DFT results

Crystal & Space group & System & Method & Result \\
\hline
cubic Ni4PdIn intermetallic & F-43m, no. 216 & - & r²SCAN & mean Bader basin volume (Ni) 11.3 Å³; mean Bader basin volume (Pd) 16.2 Å³; mean Bader basin volume (In) 14.5 Å³ \\
Co3RuSb12 & R-3 & - & r²SCAN & elastic constant (C11) 163 GPa; elastic constant (C12) 53.9 GPa; elastic constant (C13) 63.7 GPa; elastic constant (C33) 149 GPa; elastic constant (C44) 58.6 GPa; elastic constant (C14) -14.7 GPa \\
Cu2PbTe3 & Imm2 & at 2 GPa & PET-OMat-S (machine-learned potential) & bulk modulus 53 GPa \\
Y4Sb2AsTe & P2/m & - & r2SCAN+rVV10 & elastic constant (C46) 21.2 GPa \\